Calculated properties

rhombohedral Cd₂Hg₂ZnS₅ (R3m, rhombohedral) was studied in PET-OMAD-S (machine-learned potential), where its elastic modulus C44 equals 15.07 GPa, its νH equals 0.370, its longitudinal wave velocity of the polycrystalline aggregate equals 3.773 km s⁻¹, its isotropic aggregate VS equals 1.712 km s⁻¹ and its elastic Debye temperature θD equals 199.8 K. tetragonal Zr₄N₅ (I4/m, tetragonal) was studied in MACE-MPA-0 (machine-learned potential), where its elastic modulus C44 equals 113.9 GPa, its νH equals 0.248, its longitudinal wave velocity of the polycrystalline aggregate equals 7.371 km s⁻¹, its isotropic aggregate VS equals 4.267 km s⁻¹ and its elastic Debye temperature θD equals 596.2 K.